Simulation summary

Within DFT-PBEsol, Co2Ni3Ru (P3m1) is found to have a unit cell volume (6 atoms) of 66.03 Å³.
Within DFT-r2SCAN, LaAuSi (P213) is found to have a unit cell volume (Z = 4) of 284.6 Å³.